| Compound | Space group | Method | Remark | top zone-centre optical mode [cm⁻¹] |
|---|---|---|---|---|
| RbTlMgF4 | I4mm | DFT (r2SCAN) | without LO-TO splitting | 443 |